DFT results

[PBE] hexagonal Cs3BO3 (cesium orthoborate) (P63/m, #176): unit-cell volume = 396.1 Å³, number of atoms in the cell = 14